Simulation summary

r²SCAN+SOC gives SrCa2SnBr8 in P2/m a valence spin splitting of 0.00 meV, a valence spin splitting coefficient α of 0.00 eV Å, a conduction spin splitting of 0.00 meV and a conduction spin splitting coefficient α of 0.00 eV Å. r²SCAN+SOC predicts that Li3AgO3 in P42/mnm has a valence spin splitting of 0.00 meV, a valence spin splitting coefficient α of 0.00 eV Å, a conduction spin splitting of 0.00 meV and a conduction spin splitting coefficient α of 0.00 eV Å. r²SCAN+SOC predicts that CsK3Cd2Pb2 in Pm has a valence spin splitting of 44 meV, a conduction spin splitting of 81 meV and a conduction spin splitting coefficient α of 1.2 eV Å. r²SCAN+SOC gives VOF3 in Pca21 a valence spin splitting of 0.00 meV and a conduction spin splitting of 0.00 meV. r²SCAN+SOC gives C10H5IO3 in P-1 a valence spin splitting of 0.00 meV, a valence spin splitting coefficient α of 0.00 eV Å, a conduction spin splitting of 0.00 meV and a conduction spin splitting coefficient α of 0.00 eV Å. r²SCAN+SOC gives TlSr2ScO5 in Ima2 a valence spin splitting of 0.00 meV and a conduction spin splitting of 0.00 meV. r²SCAN+SOC predicts that C12H18N2O3S in P-1 has a valence spin splitting of 0.00 meV, a valence spin splitting coefficient α of 0.00 eV Å, a conduction spin splitting of 0.00 meV and a conduction spin splitting coefficient α of 0.00 eV Å. r²SCAN+SOC gives Rb2AcScS4 in P2/m a valence spin splitting of 0.00 meV, a valence spin splitting coefficient α of 0.00 eV Å, a conduction spin splitting of 0.00 meV and a conduction spin splitting coefficient α of 0.00 eV Å. r²SCAN+SOC gives CsCuF4 in I4/mcm a valence spin splitting of 0.00 meV, a valence spin splitting coefficient α of 0.00 eV Å, a conduction spin splitting of 0.00 meV and a conduction spin splitting coefficient α of 0.00 eV Å. r²SCAN+SOC gives Ba2NbO(PO4)2F in P21 a valence spin splitting of 0.00 meV and a conduction spin splitting of 0.00 meV. r²SCAN+SOC predicts that KNi(N2HS2)(CN)2 in P21/c has a valence spin splitting of 0.00 meV, a valence spin splitting coefficient α of 0.00 eV Å, a conduction spin splitting of 0.00 meV and a conduction spin splitting coefficient α of 0.00 eV Å. r²SCAN+SOC predicts that CaBi2O4 in C2/c has a valence spin splitting of 0.00 meV, a valence spin splitting coefficient α of 0.00 eV Å, a conduction spin splitting of 0.00 meV and a conduction spin splitting coefficient α of 0.00 eV Å. r²SCAN+SOC gives C4H4Cl6Ga2N2 in P21/c a valence spin splitting of 0.00 meV, a valence spin splitting coefficient α of 0.00 eV Å, a conduction spin splitting of 0.00 meV and a conduction spin splitting coefficient α of 0.00 eV Å. r²SCAN+SOC predicts that KHg(SCN)3 in P21/m has a valence spin splitting of 0.00 meV, a valence spin splitting coefficient α of 0.00 eV Å, a conduction spin splitting of 0.00 meV and a conduction spin splitting coefficient α of 0.00 eV Å. r²SCAN+SOC predicts that Rb6HCl2F3 in C2/m has a valence spin splitting of 0.00 meV, a valence spin splitting coefficient α of 0.00 eV Å, a conduction spin splitting of 0.00 meV and a conduction spin splitting coefficient α of 0.00 eV Å. r²SCAN+SOC predicts that Ce4ZrO10 in R-3m has a valence spin splitting of 0.00 meV, a valence spin splitting coefficient α of 0.00 eV Å, a conduction spin splitting of 0.00 meV and a conduction spin splitting coefficient α of 0.00 eV Å. r²SCAN+SOC predicts that La2SeF4 in R-3m has a valence spin splitting of 0.00 meV, a valence spin splitting coefficient α of 0.00 eV Å, a conduction spin splitting of 0.00 meV and a conduction spin splitting coefficient α of 0.00 eV Å. r²SCAN+SOC gives Ge5F12 in P21/c a valence spin splitting of 0.00 meV, a valence spin splitting coefficient α of 0.00 eV Å, a conduction spin splitting of 0.00 meV and a conduction spin splitting coefficient α of 0.00 eV Å. r²SCAN+SOC predicts that Cs3H2I in P-3m1 has a valence spin splitting of 0.00 meV, a valence spin splitting coefficient α of 0.00 eV Å, a conduction spin splitting of 0.00 meV and a conduction spin splitting coefficient α of 0.00 eV Å. r²SCAN+SOC gives Li3TlIn2O6 in C2/m a valence spin splitting of 0.00 meV, a valence spin splitting coefficient α of 0.00 eV Å, a conduction spin splitting of 0.00 meV and a conduction spin splitting coefficient α of 0.00 eV Å. r²SCAN+SOC gives Sr2ZnMoO6 in P21/c a valence spin splitting of 0.00 meV, a valence spin splitting coefficient α of 0.00 eV Å, a conduction spin splitting of 0.00 meV and a conduction spin splitting coefficient α of 0.00 eV Å. r²SCAN+SOC predicts that Na2CdGeF8 in Cmmm has a valence spin splitting of 0.00 meV, a valence spin splitting coefficient α of 0.00 eV Å, a conduction spin splitting of 0.00 meV and a conduction spin splitting coefficient α of 0.00 eV Å. r²SCAN+SOC gives NaLaScNbO6 in C2/m a valence spin splitting of 0.00 meV, a valence spin splitting coefficient α of 0.00 eV Å, a conduction spin splitting of 0.00 meV and a conduction spin splitting coefficient α of 0.00 eV Å. r²SCAN+SOC predicts that C12H10Cl2N2O2 in P-1 has a valence spin splitting of 0.00 meV, a valence spin splitting coefficient α of 0.00 eV Å, a conduction spin splitting of 0.00 meV and a conduction spin splitting coefficient α of 0.00 eV Å.